{"compound": "Fe3GaC", "space_group": "R-3m", "method": "r²SCAN", "volume [Å³/atom]": 11.3}
{"compound": "GeSi5", "space_group": "C222", "system": "+3% biaxial strain in the (001) plane", "method": "rSCAN", "remark": "doubtful: the gap is so narrow that the bands may be inverted", "mean electron mass [m_e]": 0.27}
{"compound": "Li2TiGeO5", "space_group": "P4/nmm", "method": "BLYP", "volume [Å³/atom]": 11.4}
{"compound": "Sr3NiPtO6", "space_group": "R-3c", "method": "r2SCAN+U", "highest phonon frequency [cm-1]": 640, "mean phonon frequency [cm-1]": 290, "Debye temperature of the mean phonon frequency [K]": 556, "widest phonon gap [cm-1]": 72, "zero point energy [meV/atom]": 53.9, "isochoric specific heat at 298 K [J/(g K)]": 0.371}
{"compound": "Ni6O7", "space_group": "P-3m1", "system": "temperature: 300", "method": "Boltzmann equation in PET-OMat, on a structure that the potential relaxed and DFT didn't", "mean lattice thermal conductivity at 300 K by the Boltzmann equation in a learned potential [W/(m K)]": 19.44, "lattice thermal conductivity in its best direction at 300 K by the Boltzmann equation in a learned potential [W/(m K)]": 19.81, "lattice thermal conductivity in its worst direction at 300 K by the Boltzmann equation in a learned potential [W/(m K)]": 19.26, "ratio of the best direction's lattice thermal conductivity to the worst's at 300 K by the Boltzmann equation in a learned potential": 1.03, "mean lattice thermal conductivity with one isotope of each element at 300 K by the Boltzmann equation in a learned potential [W/(m K)]": 19.94, "mean width of the phonons, as a share of their frequency, at 300 K by the Boltzmann equation in a learned potential [%]": 1.98}
{"compound": "ordered LiMgIn0.5Ga0.5O3", "space_group": "C2", "method": "GGA-PBEsol", "volume [Å³/atom]": 9.6}
{"compound": "Ca4La4IrRu", "space_group": "I4/mmm", "system": "+1% biaxial strain in the (001) plane, other dimensions held", "method": "PET-OMat-S (machine-learned potential)", "lowest optical phonon at the zone centre (negative if imaginary) [cm⁻¹]": -33.87}
{"compound": "a-Mg–Ta–Hf–Al–O (10.2 at.% Mg, 9.5 at.% Ta, 8.8 at.% Hf, 8 at.% Al and 63.5 at.% O)", "method": "r2SCAN+rVV10", "remark": "a learned potential made the glass", "density [g/cm³]": 6.736, "Young's modulus [GPa]": 129.520, "mean coordination of the cations": 5.529, "mean bond length [Å]": 2.003, "formation energy [eV/atom]": -3.239}
{"compound": "GdBiO4", "space_group": "P21/c", "system": "600 K", "method": "r²SCAN", "lattice thermal conductivity within one 100 nm grain (a) [W/(m K)]": 1.1, "lattice thermal conductivity within one 100 nm grain (b) [W/(m K)]": 1.6, "lattice thermal conductivity within one 100 nm grain (c) [W/(m K)]": 1.7}
{"compound": "Cs2CaCl4", "space_group": "I4/mmm", "method": "r2SCAN+rVV10", "energy above hull [meV/atom]": 7, "cohesive energy [eV/atom]": 3.87, "density [g/cm³]": 3.05}
{"compound": "Sr3Mn2MoO9", "space_group": "P-3m1", "method": "r2SCAN+U", "resistivity times mean free path along worst axis [×10⁻¹⁶ Ω m²]": 391, "spin polarisation of current [%]": 100}
{"compound": "LaNb4O6", "space_group": "P4/mmm", "method": "r²SCAN", "permittivity at 633 nm (ε1)": 5.4, "permittivity at 633 nm (ε2)": 15}
{"compound": "W on InGaAs2(001)", "method": "r2SCAN with HSE06 band edges", "remark": "this method failed a lab check: a barrier's change between two contacts on one III–V crystal; this method failed a lab check: a barrier's change between two nitrides or other such compounds on Si or Ge", "electron barrier [eV]": -0.0969, "hole barrier [eV]": 0.616}
{"compound": "KTi6S8", "space_group": "P-3", "method": "r²SCAN", "interband ε2 (3 eV)": 4.6, "interband ε2 (5 eV)": 6.7}
{"compound": "α-PdBi2", "space_group": "C2/m", "method": "r²SCAN", "mean Bader basin volume (Pd) [Å³]": 19.2, "mean Bader basin volume (Bi) [Å³]": 28.9}
{"compound": "Mg4WRh5", "space_group": "P4/mmm", "method": "r²SCAN", "states at the Fermi level per eV per atom of its element (W 5d)": 1.25, "states at the Fermi level per eV per atom of its element (Rh 4d)": 0.55}
{"compound": "cubic In2O3(110) slab", "system": "InO2-terminated, with In2O2 beneath and, on the other side, In-terminated, with 3 O beneath", "method": "r²SCAN", "mean surface energy [J/m²]": 1.34, "filled surface states above valence top [eV]": 0.32, "mean tensile surface stress averaged over directions [N/m]": 1.3}
{"compound": "FePd(101) (P4/mmm) on BeO(0001)A (P63mc)", "method": "r2SCAN+rVV10 with HSE06 band edges", "remark": "this method failed a lab check: a barrier's change between two metals on one substrate", "electron barrier [eV]": 4.60, "hole barrier [eV]": 4.99}
{"compound": "CsReBr4", "space_group": "Pbca", "method": "r2SCAN+rVV10", "bulk over shear modulus": 2.22, "longitudinal sound speed [km/s]": 1.88, "transverse sound speed [km/s]": 1.00, "mean sound speed [km/s]": 1.11, "Debye temperature [K]": 103, "minimum lattice thermal conductivity [W/(m K)]": 0.21}
{"compound": "ordered Ga0.75Al0.25As0.875Sb0.125", "space_group": "Cm", "method": "HSE", "calculated band gap [eV]": 1.25}
{"compound": "Ti3Ta", "space_group": "Cmcm", "method": "r²SCAN", "states at the Fermi level [per eV per atom]": 1.10}
{"compound": "K3AuSe2", "space_group": "R-3c", "method": "r2SCAN+rVV10", "mean phonon frequency (K) [cm-1]": 111, "mean phonon frequency (Au) [cm-1]": 77, "mean phonon frequency (Se) [cm-1]": 121}
{"compound": "MgTiIn2", "space_group": "P4/mmm", "method": "r²SCAN", "remark": "elastically unstable", "density [g/cm³]": 6.04}
{"compound": "C2H6ClN3OS", "space_group": "P21/c", "method": "r2SCAN+rVV10", "quadrupole coupling size (S) [MHz]": 30.9, "highest NQR line (S) [MHz]": 16.7, "field gradient Vzz (Cl) [×10²¹ V/m²]": -1.96, "field gradient's asymmetry (Cl)": 0.05, "quadrupole coupling size (Cl) [MHz]": 3.87, "highest NQR line (Cl) [MHz]": 1.94}
{"compound": "monoclinic LaTaO4", "space_group": "P21/c", "system": "at 300 K", "method": "r²SCAN", "lattice thermal conductivity (a) [W/(m K)]": 1.8, "lattice thermal conductivity (b) [W/(m K)]": 2.5, "lattice thermal conductivity (c) [W/(m K)]": 4.1}
{"compound": "ScPt2In", "space_group": "Fm-3m", "method": "r²SCAN", "volume [Å³/atom]": 17.5}
{"compound": "amorphous Ge19Se49S32", "method": "r2SCAN+rVV10", "remark": "a learned potential made the glass", "density [g/cm³]": 3.52}
{"compound": "MgNiIn5", "space_group": "P4/mmm", "system": "neutral Mg vacancy, 28-atom cell", "method": "DFT-LDA", "density of states within about 0.4 eV of the Fermi level [states/eV per atom]": 0.445}
{"compound": "Pb5Ge3O11", "space_group": "P-6", "method": "r²SCAN", "mean Bader charge (Pb) [e]": 1.40, "mean Bader charge (Ge) [e]": 2.42, "mean Bader charge (O) [e]": -1.30}
{"compound": "Nb2FePtSn2", "space_group": "I-42d", "method": "r2SCAN + spin-orbit coupling", "remark": "The undoped crystal's own electrons and holes change the coefficient by 10 μV/K or more up to 10¹⁸ per cm³ at 600 K and up to 10¹⁹ at 900 K, and the second set's often at heavier doping and lower temperature too. Those values, of which some even have their sign reversed, hang on the gap, and on giving electrons and holes the same relaxation time. HSE06 gives these bands a gap of 1.08 eV", "undoped Seebeck coefficient (600 K) [μV/K]": -391, "undoped Seebeck coefficient (900 K) [μV/K]": -237}
{"compound": "SrCu(SO4)2", "space_group": "P-1", "method": "r2SCAN shifted to the HSE06 gap", "refractive index at 589 nm (at 52° from b)": 1.64, "refractive index at 589 nm (at 32° from c)": 1.71, "refractive index at 589 nm (at 10° from a)": 1.73}
{"compound": "Ca5Bi3F", "space_group": "I4/mcm", "system": "antisite F on the Bi sublattice (FBi), 8h site at (0.34, 0.84, 0), under the most favorable growth conditions for the defect", "method": "r2SCAN+rVV10 with HSE06 band edges", "remark": "further charges may be stable", "formation energy with Fermi level in mid gap [eV]": 1.28}